- Br (solid): heat of fusion (experimental) 0.05594 eV/atom